First-principles data

HSE06 gives Cs<sub>3</sub>ScV<sub>2</sub>O<sub>8</sub> (No. 164) a calculated E<sub>g</sub> of 4.70 eV.

DD-r²SCANH with spin-orbit coupling predicts that K<sub>3</sub>AgO<sub>2</sub> (No. 167) has an E<sub>g</sub>^dir − E<sub>g</sub> (DD-r2SCANH) of 0.00 eV.

r²SCAN+rVV10 predicts that KAgMgTe2 (P3m1) has a total magnetic moment per atom of 0.00 μ_B/atom.

r²SCAN+rVV10 gives BeSiP<sub>2</sub> (No. 122) a theoretical density of 2.48 g/cm³, a decomposition energy ΔE<sub>d</sub> (compound minus competing phases) of -153 meV/atom and a cohesive energy of 4.40 eV/atom.

r²SCAN gives LaNiCu3Zn (P-6m2) a theoretical density of 8.03 g/cm³, a decomposition energy ΔE<sub>d</sub> (compound minus competing phases) of 32 meV/atom, a cohesive energy of 3.82 eV/atom and a DOS at the Fermi level of 0.59 per eV per atom.

PBEsol gives CaZnSbF (No. 129) (remark: doubtful: the gap is so narrow that the bands may be inverted) an electron effective mass m* of 0.18 m_e.

r²SCAN gives K<sub>2</sub>CuCl<sub>2</sub>F<sub>2</sub> (No. 139) a volume of 19.4 Å^3/atom.

HSE06 predicts that beta-silver metavanadate (No. 8) has a calculated smallest direct band-gap energy E<sub>g</sub>,dir of 2.87 eV.

r²SCAN+rVV10 predicts that Au<sub>2</sub>(SO<sub>4</sub>)<sub>3</sub> (No. 112) has a theoretical density of 3.31 g/cm³ and a cohesive energy of 3.91 eV/atom.

PBEsol gives Mg3Sb2 (P-3m1) (on the lattice of Mg3Bi2) a min. optical phonon freq. at Γ (imag. as negative) of 66.57 cm-1.

r²SCAN predicts that technetium tetrafluoride (No. 121) has a theoretical density of 3.92 g/cm³, a decomposition energy ΔE<sub>d</sub> (compound minus competing phases) of 20 meV/atom and a cohesive energy of 4.31 eV/atom.

r²SCAN+rVV10 gives TlAgHgO<sub>2</sub> (No. 15) a theoretical density of 9.68 g/cm³, a decomposition energy ΔE<sub>d</sub> (compound minus competing phases) of 56 meV/atom and a cohesive energy of 2.85 eV/atom.

r²SCAN+U+rVV10 gives LiMnBr<sub>3</sub> (No. 182) a maximal altermagnetic spin-splitting energy of 0.31 eV, an average altermagnetic spin splitting of 0.038 eV and an energy gain of the most stable altermagnetic configuration over the lowest non-altermagnetic one of 6.4 meV per magnetic atom.

PBEsol predicts that AlB2-type hafnium diboride (at 5 gigapascals) has a c<sub>33</sub> of 505.5 GPa, a c<sub>44</sub> of 292.4 GPa, a polycrystalline Poisson's ratio ν (Hill average) of 0.142, a speed of sound (longitudinal, polycrystalline) of 7.436 km/s, a transverse elastic wave velocity in the polycrystal of 4.804 km/s and a Debye temperature derived from elastic moduli of 739.1 K. Measurements on HfB2 (AlB2 type, P6/mmm) at ambient pressure find a Poisson's ratio of 0.12. Measurements on HfB2 (P6/mmm) at ambient pressure find a Debye temperature of 499 K (calorimetric, low temperature, acoustic modes only convention, low-temperature heat capacity).

PBE+D3(BJ) predicts that a two-dimensional crystal of CoSO (No. 156) (1 layer thick) has a cleavage energy E<sub>cl</sub> of 0.60 J m⁻².

optB86b-vdW gives calcium imide (No. 160) a formation energy from the elements of -0.88 eV/atom.

r²SCAN gives LiPdO2 (C2/m) a max. atomic moment of 0.51 μB, a saturation magnetization of 0.00 T and an energy of the lowest non-ferromagnetic order relative to the ferromagnetic state of -5 meV per magnetic atom.

r²SCAN gives Li5Ir2AlSi2 (R3m) a volume of 13.3 Å^3/atom.

r²SCAN+U predicts that trirutile Cr<sub>2</sub>TeO<sub>6</sub> has a total magnetic moment per atom of 0.00 μ_B/atom.

r²SCAN, of the electrons alone, at long wavelengths predicts that CsZnNbTe4 (I-4) has a RI of 2.499 and an optical birefringence of 0.290.

r²SCAN predicts that Gd<sub>2</sub>CI (No. 166) has a G-modulus of 42.5 GPa and a modulus of elasticity of 105 GPa.

r²SCAN gives U<sub>9</sub>N<sub>8</sub> (No. 12) a theoretical density of 14.35 g/cm³, a decomposition energy ΔE<sub>d</sub> (compound minus competing phases) of 48 meV/atom, a cohesive energy of 6.53 eV/atom and a DOS at the Fermi level of 0.76 per eV per atom.

r²SCAN+rVV10 gives SnGe<sub>4</sub>Te<sub>5</sub> (No. 11) a theoretical density of 6.17 g/cm³ and a cohesive energy of 3.29 eV/atom.

r²SCAN predicts that LuAcWO<sub>6</sub> (No. 188) has a G-modulus of 44 GPa and a modulus of elasticity of 117 GPa.